Calculated properties

crystal  symmetry  case  functional  remark  result
Zr6Pd5Au  C2/m  -  r²SCAN  -  plasma energy ħω_p 4.19 eV; root-mean-square Fermi velocity 3.77 ×10⁵ m/s; bulk resistivity × electron mean free path 11.5 ×10⁻¹⁶ Ω m²; lowest Drude plasma frequency 2.82 eV; largest principal value of ωp 5.38 eV; ρλ product along the best axis 7.11 ×10⁻¹⁶ Ω m²
HfNb8B12  Immm  -  r²SCAN  -  principal EFG component Vzz at the Hf site 6.32 ×10²¹ V/m²; ηQ(Hf) 0.14; magnitude of e²qQ/h at the Hf site 515 MHz; highest zero-field quadrupole resonance frequency of the Hf nuclei 110 MHz
Rb₂TcCl₄F₂  C2/m, monoclinic  -  r2SCAN+rVV10  -  hull distance 45 meV per atom; cohesive energy Ec 3.80 eV per atom; density 3.53 g/cm3
In4Al2P3As3  P3m1  -  r²SCAN  -  formation energy -0.44 eV per atom
CsZn₄BiAs₂  P4/mmm, tetragonal  at a pressure of 2 GPa  HSE  without LO-TO splitting  highest Γ-point phonon frequency 225 cm-1
Ba₂RhIrGa₆  C2/m, monoclinic  -  r²SCAN  -  shortest Rh–Ga bond length 2.45 Å; shortest Ir–Ga bond length 2.47 Å; shortest Ba–Ga bond length 3.39 Å
LaSi₁₀  P6₃/mmc, hexagonal  -  r²SCAN  -  spectral position of the reflectivity minimum 420 nm; dip reflectance 64 %
YbRh(CO₃)₂  P1̄, triclinic  -  r²SCAN  -  formation energy -1.71 eV per atom
Tl3YS3  P21/m  -  r2SCAN+rVV10  -  shortest Y–S bond length 2.72 Å; shortest Tl–S bond length 2.90 Å
Al₃Te₂Se₂  C2/m, monoclinic  +1.5% biaxial strain parallel to (100), zero out-of-plane strain  GGA-PBEsol  -  electronic density of states near the Fermi level (within about 0.2 eV) 0.228 states/eV per atom; strain energy 3.807 meV per atom; mean in-plane stress σ∥ (positive = tensile) 1.770 GPa
YPd₅Ga  P4/mmm, tetragonal  -  r²SCAN  -  CIELAB lightness L* 78; CIELAB a* -1; CIELAB b* -1; CIE 1976 a,b chroma 2
Co(0001) in contact with CaWO₄(001) (scheelite structure)  -  -  r2SCAN+rVV10  this method failed a lab check: a work of adhesion's change between two substrates  reversible work per unit area to separate the interface into two free surfaces 0.86 J/m2; work of adhesion Wad (at most 2γ_metal) 0.86 J/m2; Young's contact angle 132 °